At the r2SCAN level, tetragonal Ru4 V5 W1 (space group P4/mmm) shows a N_3d(E_F) of V in states/(eV·V atom) of 1.18, a N_5d(E_F) of W in states/(eV·W atom) of 0.22 and a N_4d(E_F) of Ru in states/(eV·Ru atom) of 0.52.
At the r2SCAN level, rhombohedral Ca1 Ga2 O6 Sn1 (space group R-3) shows a calcium electric field gradient (V_zz) of -3.91 ×10²¹ V/m², a Ca-site field-gradient asymmetry parameter of 0.00, a magnitude of the Ca quadrupole coupling constant of 3.86 MHz, a highest ν_NQR(Ca) of 0.826 MHz, a gallium electric field gradient (V_zz) of 4.99 ×10²¹ V/m² and a Ga-site field-gradient asymmetry parameter of 0.00.